Calculated properties

According to DFT-r2SCAN, hexagonal MgNi$_{3}$Ge$_{2}$ (magnesium nickel germanide) (P6$_{3}$/mmc, #194) has a states at the Fermi level per eV per atom of its element (Ni 3d) of 0.54, a states at the Fermi level per eV per atom of its element (Ge 4s) of 0.088 and a states at the Fermi level per eV per atom of its element (Ge 4p) of 0.30.

According to DFT-r2SCAN, orthorhombic Y$_{3}$ScSi$_{2}$ (yttrium scandium silicide) (Immm, #71) has a states at the Fermi level per eV per atom of its element (Y 4d) of 0.70, a states at the Fermi level per eV per atom of its element (Sc 3d) of 0.84 and a states at the Fermi level per eV per atom of its element (Si 3p) of 0.15.

According to DFT-r2SCAN, L10 CrPt (P4/mmm, #123) has a states at the Fermi level per eV per atom of its element (Cr 3d) of 0.59 and a states at the Fermi level per eV per atom of its element (Pt 5d) of 0.37.

According to DFT-r2SCAN, orthorhombic Nd-Tl compound Nd$_{3}$Tl$_{5}$ (Cmcm, #63) has a states at the Fermi level per eV per atom of its element (Nd 5d) of 0.79, a states at the Fermi level per eV per atom of its element (Tl 6s) of 0.028 and a states at the Fermi level per eV per atom of its element (Tl 6p) of 0.30.